DFT-r2SCAN predicts that SnTlF₇ (space group P2₁/c) has a bandgap pressure coefficient αP of 128 meV/GPa, a computed derivative of the band gap with respect to ln V of -6.05 eV and a bulk modulus under hydrostatic loading of 47.4 GPa.

DFT-r2SCAN gives the Nb₂BaCs₂O₇ (001) surface (space group C2/m) a surface IP of 3.26 eV.

DFT-r2SCAN predicts that Al₂Cu₄HfSr (space group P6̄m2) has a color coordinate L* of 77, an a* value of -4, a CIELAB b* of 4 and a C* value in CIELAB color space of 6.

DFT-r2SCAN gives the Ru₂B₃ (101̄1) surface (space group P6₃/mmc) (B termination above B and RuB) a shift of the outer B atoms toward the vacuum, relative to the slab midplane of -0.28 Å.

DD-RSH-CAM predicts that F on Se's site in BaSe2 (space group C2/c) has a (+/0) donor level above the valence band of 0.65 eV, a donor ionization energy (+/0) of 1.35 eV, an acceptor ionization energy (0/-) of 0.89 eV and a (0/-) acceptor level below the conduction band of 1.11 eV.

AM05 predicts that SnTiBa₂O₆ (space group Fm3̄m) has a bulk elastic modulus of 160 GPa.

DFT-HSE06 predicts that InSnF3 (space group P21/m) has a computed energy band gap of 2.20 eV.

DFT-HSE06 predicts that neodymium tantalate (NdTaO₄) (space group C2/c) (remark: 4f levels left out) has a computed energy band gap of 5.69 eV.